formula	space group	method	remark	absorption threshold for vertical transitions at α = 1 μm⁻¹ [eV]	calculated blueshift of the absorption onset from the bandgap [eV]	absorption threshold for vertical transitions at α = 10 μm⁻¹ [eV]	α at 589 nm (direct transitions only) [per μm]	theoretical maximum power conversion efficiency of a 0.5 μm thick solar cell from direct absorption [%]
monoclinic TmHo2Cs3Se6	#12	r2SCAN+rVV10 shifted to the HSE06 gap	4f levels left out	3.37	0.80	3.46	0.00	1.4
monoclinic C5H4ClGeNOS	#14	r2SCAN+rVV10 shifted to the HSE06 gap	-	3.78	0.11	3.87	0.00	0.3
NaAgCdF4	Imma	r2SCAN shifted to the HSE06 gap	-	4.00	0.43	6.62	0.00	0.3
tetragonal CrAcBaO4	#107	r2SCAN+U shifted to the HSE06 gap	-	4.42	0.55	5.36	0.00	0.0
orthorhombic Y3O4Br	#63	r2SCAN shifted to the HSE06 gap	-	6.09	0.31	6.57	0.00	0.0
Na4Fe2O5	P21/c	r2SCAN+U shifted to the HSE06 gap	-	4.11	0.40	4.41	0.00	0.0
monoclinic NaVS2O8	#12	r2SCAN+U shifted to the HSE06 gap	-	3.76	0.55	4.81	0.00	0.2
monoclinic GaFrH3	#12	r2SCAN shifted to the HSE06 gap	-	3.86	0.11	4.51	0.00	0.1
orthorhombic H2Se	#57	r2SCAN+rVV10 shifted to the HSE06 gap	-	4.75	0.06	4.99	0.00	0.0
tetragonal VAg2F6	#136	r2SCAN+U shifted to the HSE06 gap	-	3.13	0.25	3.55	0.00	3.8
rhombohedral Na2PbB2O6	#148	r2SCAN shifted to the HSE06 gap	-	3.90	0.73	4.24	0.00	0.1
CH7N7O4	P-1	r2SCAN+rVV10 shifted to the HSE06 gap	-	3.65	0.03	4.58	0.00	0.6
monoclinic CuCaTeO5	#15	r2SCAN shifted to the HSE06 gap	-	3.52	0.04	3.69	0.00	1.1
monoclinic Y5O10Te2Br3	#12	r2SCAN shifted to the HSE06 gap	-	4.59	0.03	4.64	0.00	0.0
monoclinic GdTl3Br6	#5	r2SCAN+rVV10 shifted to the HSE06 gap	-	4.80	0.90	5.01	0.00	0.0
CaFe2Cl6	C2/m	r2SCAN+U+rVV10 shifted to the HSE06 gap	-	3.75	0.34	5.34	0.00	0.4
monoclinic NbLi3O4	#12	r2SCAN shifted to the HSE06 gap	-	4.09	0.23	5.46	0.00	0.0
monoclinic CrLaO4F	#12	r2SCAN shifted to the HSE06 gap	-	4.16	0.21	4.32	0.00	0.0
trigonal Hf2CN4	#164	r2SCAN shifted to the HSE06 gap	-	4.22	0.68	4.73	0.00	0.0
monoclinic PbCo2(HPO4)(PO4)(OH)·H2O	#11	r2SCAN+U shifted to the HSE06 gap	-	5.05	0.28	6.27	0.00	0.0
CrTiO4(SO4)	P1	r2SCAN shifted to the HSE06 gap	-	3.14	0.07	3.57	0.00	3.2
rhombohedral Ca2LiAtO6	#148	r2SCAN shifted to the HSE06 gap	-	3.46	0.35	3.73	0.00	1.5
monoclinic PaAlMnO5	#15	r2SCAN+U shifted to the HSE06 gap	-	3.46	0.13	3.60	0.00	1.4
monoclinic BeLiRbBr4	#11	r2SCAN+rVV10 shifted to the HSE06 gap	-	6.13	0.78	6.84	0.00	0.0
trigonal TbGdO2Se	#156	r2SCAN shifted to the HSE06 gap	4f levels left out	3.92	0.76	4.58	0.00	0.3
monoclinic C16H16Br2O4S2	#15	r2SCAN+rVV10 shifted to the HSE06 gap	-	4.66	0.02	4.69	0.00	0.0
trigonal CsK2ScP2O8	#164	r2SCAN shifted to the HSE06 gap	-	6.36	0.21	6.68	0.00	0.0
rubidium iron feldspar (FeRbSi3O8)	-	r2SCAN+U shifted to the HSE06 gap	-	5.00	0.12	5.14	0.00	0.0
rhombohedral Ga2NaKCl8	#148	r2SCAN+rVV10 shifted to the HSE06 gap	-	6.07	0.02	6.51	0.00	0.0
rhombohedral SnIn2BaBr6	#146	r2SCAN+rVV10 shifted to the HSE06 gap	-	3.03	0.06	3.51	0.00	4.2
monoclinic C13H16BNO2	#15	r2SCAN+rVV10 shifted to the HSE06 gap	-	4.74	0.05	4.79	0.00	0.0
trigonal HfGaLiCl6	#163	r2SCAN+rVV10 shifted to the HSE06 gap	-	3.87	0.35	4.02	0.00	0.1